First-principles data

Calculations on diffusion of interstitial tungsten in ordered zinc-blende In₀.₅Ga₀.₅As (charge state +2, unpaired electrons: 2) with HSE06 hybrid DFT (remark: The search reached its limit of time before it had tried every likely hop, so a lower path is likelier than usual; If the spin changes on the way, to 4 unpaired electrons, the barrier in HSE06 could be as low as 0.90 eV) yield an E_mig within the (0 0 1) plane of 1.05 eV.